Simulation summary

| Crystal | Symmetry | Theory | Total (electronic + ionic) dielectric constant |
|---|---|---|---|
| MgCdSe2 | Pmc21 | r2SCAN and r2SCAN+rVV10 | 7.9 |